First-principles data

compound & symmetry & system & theory & remark & result & measured \\
\hline
La2RuRh3Si4 & P-4m2 & - & r²SCAN & - & elastic constant C11 265 GPa; elastic constant C12 110 GPa; elastic constant C13 84.3 GPa; elastic constant C33 162 GPa; elastic constant C44 97.4 GPa; elastic constant C66 124 GPa & - \\
Re2WScC3 & P3m1, #156 & - & r²SCAN & - & magnetic moment per atom 0.0 Bohr magnetons per atom & - \\
In3Al2GaN6 & C2/m & - & r²SCAN & - & mean atomic volume 11 Å^3/atom & - \\
Li2Mn3PuS6 & C2/m & - & r²SCAN & - & mean atomic volume 18 Å^3/atom & - \\
Ga2Al2BAs5 & R3m & -2.4% uniaxial strain along [0001] & HSE06 & - & calculated band gap 0.9 eV & - \\
Pnma Ni2Ge(001) on Pca2_1 ZrO2(210) & - & - & r2SCAN+rVV10 & this method failed a lab check: work of separation & work of separation 1.58 J/m^2 & - \\
CaSO4 (calcium sulfate) & P6_222, #180 & temperature: 300 K & r²SCAN & - & κ_L 2.8 W/m·K; isotopically pure lattice thermal conductivity 2.8 W/m·K; lattice thermal conductivity at a grain size of 100 nm 2.2 W/m·K; thermal diffusivity α (lattice only) 1.5 mm²/s; isochoric heat capacity per unit volume 1.85 MJ/(m³ K); mode-heat-capacity-weighted average anharmonic linewidth as a percentage of frequency 2.9 & CaSO4 (anhydrite, Cmcm): thermal conductivity = 5.4 W/(m K) (293 K) \\
Al3CuY2 & P3m1, #156 & (11-20) surface plane, 8.9 Å thick layer & HSE06 & - & calculated band gap 0.0 eV & - \\
Sc5CN4 & I4/m, #87 & - & r²SCAN & metallic, and in good metals electrons carry most of the heat & bulk/shear modulus ratio 1.45; P-wave velocity V_P 9.61 km s⁻¹; v_t 5.77 km s⁻¹; average sound speed v_avg 6.38 km s⁻¹; Debye temperature 838 K; κ_min 2.3 W/m·K & - \\
KMgPO4·H2O & Pmn21 & (010) surface, ending in K over O, from the bulk band edges & r²SCAN & - & surface ionization energy 5.2 eV & - \\
La6CP2S3 & C2/m & - & r2SCAN+rVV10 & - & orbital-resolved DOS at E_F for La 5d (eV⁻¹ per La atom) 0.48; orbital-resolved DOS at E_F for La 4f (eV⁻¹ per La atom) 0.063; orbital-resolved DOS at E_F for C 2p (eV⁻¹ per C atom) 0.093; orbital-resolved DOS at E_F for P 3p (eV⁻¹ per P atom) 0.066; orbital-resolved DOS at E_F for S 3p (eV⁻¹ per S atom) 0.047 & - \\
Pb2PdSe2O6Cl2 & P2_1/c, #14 & - & r²SCAN & - & average QTAIM charge of Pb 1.49 e; average QTAIM charge of Pd 0.82 e; average QTAIM charge of Se 2.04 e; average QTAIM charge of Cl -0.56 e; average QTAIM charge of O -1.13 e & - \\
TlLiRbCl3 & P2_1/m, #11 & - & HSE06 & - & calculated band gap 4.7 eV & - \\
Zn7MgSe8 & F-43m, #216 & - & r²SCAN & - & frequency of the highest phonon mode 322 1/cm; frequency of the highest longitudinal optical (LO) mode at the Γ point 320 1/cm; mean phonon frequency 159 1/cm; Debye characteristic temperature from the first moment of the phonon spectrum 305 K; largest gap in the phonon spectrum 65 1/cm; zero-point energy (ZPE) 29.5 meV per atom & - \\
WNi2O6 & Pbcn, #60 & - & r2SCAN+U & - & density ρ 7.09 g/cm³; E_compound − E_competing phases 133 meV per atom; total density of states (TDOS) at E_F 0.11 per eV per atom & - \\
WAs & Cmcm, #63 & -1.5% (001) biaxial strain & r²SCAN & - & distance from As to its farthest first-shell neighbor 2.890 Å; perpendicular strain ε_⊥ along the (001) normal 1.631 % & - \\
Nb4MoGe3 & I4/mcm & - & HSE06 & - & calculated band gap 0.0 eV & - \\
PuAuRbSe3 & Cmcm, #63 & - & r2SCAN+rVV10 & - & mean atomic volume 28 Å^3/atom & - \\
VPu6O12 & P-1, #2 & - & r2SCAN+U & - & number of 2p electrons per oxygen atom in filled states 4.7; occupied O 2p band centre relative to E_F -4.44 eV & - \\
CeNa2K2O4 & C2/m, #12 & temperature: 300 K & r²SCAN & - & force from third-order IFCs as % of that from second-order IFCs at classical thermal displacements 19; percent of heat-carrying phonon scattering due to four-phonon processes 7; percentage contribution of tunneling to thermal conductivity 7 & - \\
AuIrNi2 & P4/mmm, #123 & - & r²SCAN & - & interband part of Im ε(ω) at a photon energy of 0.5 eV 139; interband part of Im ε(ω) at a photon energy of 0.75 eV 90; interband part of Im ε(ω) at a photon energy of 1 eV 75; interband part of Im ε(ω) at a photon energy of 1.25 eV 44; interband part of Im ε(ω) at a photon energy of 1.5 eV 41; interband part of Im ε(ω) at a photon energy of 2 eV 22 & - \\
T′-phase praseodymium cuprate & - & - & r²SCAN & - & mean-field transition temperature T_MF without 4f moments 319 K; paramagnetic Curie temperature θ_p with 4f moments omitted -333 K; spin-wave bandwidth 485 meV; spin-wave velocity v_sw (maximum) 120 km s⁻¹ & - \\
AgSc3N & P4/mbm, #127 & - & r²SCAN & - & interband part of Im ε(ω) at a photon energy of 3 eV 7.4; interband part of Im ε(ω) at a photon energy of 5 eV 7.4 & - \\
Cr3NiMg2S8 & R-3m, #166 & - & r²SCAN & - & calculated energy gap E_g in the insulating spin channel 1.05 eV & - \\
AgF & Pm-3m & - & r²SCAN & - & average QTAIM charge of Ag 0.73 e; average QTAIM charge of F -0.73 e & - \\
In2Cr2F7 & Cmmm & - & r2SCAN+U+rVV10 & has imaginary modes & most negative vibrational frequency of the lattice -231 1/cm & - \\
C18H34N4O10U & P-1 & - & HSE06 & - & calculated min. direct gap 3.65 eV; calculated band gap in the presence of spin-orbit coupling 3.47 eV; calculated direct band gap with SOC 3.47 eV & - \\
In5PtZr & P4/mmm, #123 & - & r²SCAN & - & ρλ along the worst axis 25.5 ×10⁻¹⁶ Ω m² & - \\
ZnCu2SiTe2S2 & C2, #5 & P dopant on a Si site (P_Si) & r2SCAN with HSE06 band edges & - & zero-phonon line for hole capture in charge state 0 0.89 eV; reorganisation energy λ for hole capture by a centre of charge 0 0.30 eV; average vibrational quantum for hole capture by a center of charge 0 18 meV; lower bound on the Huang–Rhys factor S for hole capture in charge state 0 16.3; classical energy barrier for hole capture by multiphonon emission at charge 0 0.30 eV; vertical emission energy for radiative hole capture by the 0 state 0.59 eV & - \\
BiAgOF2 & Cmcm, #63 & temperature: 300 K & r²SCAN & - & frequency below which phonons contribute 50% of κ_L 43 1/cm; frequency below which phonons contribute 90% of κ_L 203 1/cm & - \\
β-sodium disulfide & - & +3% (0001) biaxial strain & PBEsol & - & softest optical mode frequency at q = 0 (negative if unstable) 64.98 1/cm; average lattice thermal conductivity at 300 K 1.060 W/m·K; phonon thermal conductivity κ_ph in the plane normal to c at 300 K 1.249 W/m·K; c-axis component of the lattice thermal conductivity tensor at 300 K 0.684 W/m·K; lattice thermal conductivity (κ_xx + κ_yy + κ_zz)/3 at 300 K with one isotope per element 1.061 W/m·K & - \\
w-aluminum nitride & - & B–H defect pair (B_Al–H_i) & HSE06 & - & charge-state transition level (-/+) referenced to the VBM 3.94 eV; charge-state transition level (-/+) under the CBM 1.66 eV & - \\